Simulation summary

1. RuCeB2 (space group Pnma): DFT (r2SCAN) unit cell volume 204.8 Å³, number of formula units Z 4
2. Pt3Ir5Os4Ta4 (space group P-42m): DFT (PBE) unit cell volume 243.7 Å³, number of formula units Z 1
3. SnV7B8O24 (space group R-3): r2SCAN+U unit cell volume (hexagonal axes) 1103 Å³, number of atoms in the cell 120
4. Al3PAs2 (space group P3m1): DFT-LDA unit cell volume 129.5 Å³, number of formula units Z 1